{"formula": "ternary skutterudite Rh2Ge3Se3", "case": "Sb_Se, Wyckoff position 18f (0.02, 0.19, 0.33), at the chemical potential limit most favorable to the defect", "xc": "r2SCAN with HSE06 band edges", "formation energy (E_F = E_g/2) [eV]": 0.16}